[r²SCAN+rVV10 with HSE06 band edges] cesium oxide (0001) [R-3m]/barium stannate (100) [Pm-3m] interface, lattice match 2: barrier height for holes going from Cs2O to BaSnO3 = 2.22 eV, barrier height for electrons going from BaSnO3 to Cs2O = 1.91 eV
[r2SCAN] OsSbS (space group P21/c, monoclinic), at 300 K: cubic-to-harmonic force ratio in percent at classical thermal displacements = 11, Γ_4ph as a percentage of Γ_total for heat-carrying phonons = 3, 100 × κC/(κP + κC) = 0.00
[HSE06 with spin–orbit coupling] ordered Ba0.5Sr0.5Te2 (space group P4/nbm, tetragonal): intrinsic Seebeck coefficient along the a axis at 900 K = 0 uV/K
[r2SCAN] Ca5Ag6In (space group Immm, orthorhombic): average volume of calcium atoms by Bader partitioning = 14.7 Å3, average volume of silver atoms by Bader partitioning = 31.5 Å3, average volume of indium atoms by Bader partitioning = 24.9 Å3
[r²SCAN+rVV10] yttrium monosilicide (010) [Cmcm] on gallium selenide (0001) [P-6m2]: minimum distance across the interface d_min = 2.90 Å, interface dipole potential = -1.62 eV
[r²SCAN+U] Li4Fe2WTeO12 (space group P1, triclinic): largest sphere-integrated spin magnetic moment = 3.36 μ_B
[r²SCAN+rVV10 with HSE06 band edges] Fd-3m Ge(110) on P-4m2 InGaAs2(112) [zincblende (110)], fit 3 (remark: not checked against measurements): barrier height for holes going from Ge to InGaAs2 = 0.39 eV, barrier height for electrons going from InGaAs2 to Ge = 0.50 eV
[r2SCAN] SrYAuS3 (space group P21/m): electron mass parallel to the b-axis = 0.25 m_e, effective electron mass at 19° to the a direction = 0.37 m_e, electron effective mass me* at 19° from the (001) normal = 1.3 m_e